Computed values

Li8Al2S7 (No. 2)
functional: r²SCAN
volume of the conventional unit cell: 318.4 Å³
number of formula units Z: 1

CoPdSi (No. 129)
functional: r²SCAN
cell volume V: 75.18 Å³
number of atoms in the cell: 6

TiRh2Al (P4/mmm)
functional: LDA
unit-cell volume (Z = 1): 54.30 Å³
volume per atom: 13.58 Å³

Ta7C6Bi2 (No. 164)
functional: r²SCAN
conventional cell volume: 213.8 Å³
number of atoms in the cell: 15
volume per atom: 14.25 Å³

Y2FeGa6 (No. 225)
functional: GGA-PBEsol
cell volume V (36 atoms): 628.2 Å³
volume per atom: 17.45 Å³

Ca6VSO7 (F-43m)
functional: CHGNet 0.3.0 (machine-learned potential)
cell volume (Z = 4): 948.9 Å³

SrCrF8 (No. 10)
functional: r2SCAN+rVV10
unit-cell volume: 297.2 Å³
number of atoms in the cell: 20
volume per atom: 14.86 Å³

NaZn2InTe4 (No. 121)
functional: r²SCAN
conventional cell volume: 527.4 Å³
number of formula units Z: 2

SiSn (No. 194)
functional: GGA-PBEsol
cell volume: 87.72 Å³
number of formula units Z: 2

KScZr2O2N2 (No. 160)
functional: r²SCAN
volume of the conventional unit cell (hexagonal axes, Z = 3): 310.1 Å³
volume per atom: 12.92 Å³

Hf2BiSb3 (No. 42)
functional: r²SCAN
cell volume (24 atoms): 585.5 Å³

VGe2 (No. 139)
functional: LDA
unit-cell volume (6 atoms): 83.68 Å³